Computed values

crystal, space group, theory, remark, result
Pd2Zn3Ca, "Cmmm, no. 65", PBE, -, cell volume V (12 atoms) 214.4 Å³
Ni2Co5SiGe3, "P-6m2, no. 187", PET-OMat-S (machine-learned potential), -, volume of the unit cell 132.8 Å³; number of atoms in the cell 11
PbTi3, "Pm-3m, no. 221", PBEsol, -, cell volume (Z = 1) 71.61 Å³
Pd2RbCs3Te4, "C2, no. 5", r2SCAN, -, cell volume 764.9 Å³; number of formula units Z 2; volume per atom 38.24 Å³
GeBi2Te4, "R-3m, no. 166", optB88-vdW, -, unit cell volume (hexagonal axes) 715.1 Å³; number of formula units Z 3
antifluorite dipotassium selenide, -, r2SCAN, -, volume of the unit cell (Z = 4) 452.4 Å³
Zn2NiHf, "Cmcm, no. 63", r2SCAN, -, volume of the unit cell (16 atoms) 239.7 Å³; volume per atom 14.98 Å³
Au2Ag6As, Immm, HSE06, -, cell volume 319.5 Å³; number of atoms in the cell 18
CsCl-type ZnZr, -, r2SCAN, -, unit cell volume 36.70 Å³; number of formula units Z 1; volume per atom 18.35 Å³
diniobium pentoxide, "I4/mmm, no. 139", LDA, -, unit cell volume 258.6 Å³; number of formula units Z 2
MgK2F4, "I4/mmm, no. 139", MACE-MPA-0 (machine-learned potential), -, conventional cell volume (14 atoms) 219.2 Å³
Co2FeRh6Ti3, "C2/m, no. 12", GAM, not the ground state; doubtful: it relaxed to a cell whose proportions differ from the given one's by over 8%, unit cell volume (Z = 2) 336.4 Å³
rock-salt calcium monoselenide, "Fm-3m, no. 225", rev-vdW-DF2, -, unit cell volume 205.7 Å³; number of atoms in the cell 8
Cu3Au-type Pt3V, -, MEAM (force field), -, unit cell volume 57.72 Å³; number of formula units Z 1
HfAgCsS3, "Cmcm, no. 63", r2SCAN+rVV10, -, cell volume V 593.3 Å³; number of formula units Z 4; volume per atom 24.72 Å³
Ni3Pt, "C2/m, no. 12", PET-OMat-S (machine-learned potential), -, unit cell volume 193.9 Å³; number of formula units Z 4
Al4Ni3Co2, "Pmmm, no. 47", PET-OMat-S (machine-learned potential), -, conventional cell volume (9 atoms) 130.2 Å³
Zn3AuMg4, "R-3m, no. 166", r2SCAN, -, "cell volume V (hexagonal axes, 24 atoms) 415.7 Å³; volume per atom 17.32 Å³"
LaMoNAs, P4/nmm, BEEF-vdW, -, unit-cell volume (Z = 2) 145.2 Å³
AuSb2, Pa-3, PBE, -, unit cell volume 311.8 Å³; number of atoms in the cell 12
VIr3In2, P4/mmm, SevenNet-0 (machine-learned potential), -, cell volume V 98.56 Å³; number of atoms in the cell 6
Mg2Rh2Ge, C2/m, r2SCAN, -, volume of the conventional unit cell 168.0 Å³; number of atoms in the cell 10
Cd3MgTeSe3, "R3m, no. 160", LDA, -, unit cell volume (hexagonal axes) 670.4 Å³; number of atoms in the cell 24
YRu2Ga2B, P4/mmm, r2SCAN, -, unit cell volume (Z = 1) 93.54 Å³; volume per atom 15.59 Å³
Ac3ThPbAs3, Pm-3m, r2SCAN, -, volume of the unit cell (Z = 1) 265.9 Å³
CuNb5, "P4/mmm, no. 123", r2SCAN, -, cell volume 101.8 Å³; number of atoms in the cell 6; volume per atom 16.97 Å³
Li5FBr4, "I4/mmm, no. 139", PBEsol, -, cell volume (20 atoms) 382.3 Å³; volume per atom 19.12 Å³
Hf4Nb2CN5, P-3m1, PET-OMAD-S (machine-learned potential), -, volume of the unit cell (Z = 1) 134.2 Å³
Cd3Pd, "I4/mmm, no. 139", r2SCAN, -, unit cell volume 148.4 Å³; number of atoms in the cell 8
LiAg2SbTe4, "I-42m, no. 121", PBEsol, -, volume of the conventional unit cell (Z = 2) 514.1 Å³; volume per atom 32.13 Å³
OsO2, P21/c, r2SCAN, -, unit cell volume (Z = 6) 189.4 Å³; volume per atom 10.52 Å³
Rb2LiRhF6, Fm-3m, rSCAN, -, unit cell volume (40 atoms) 554.8 Å³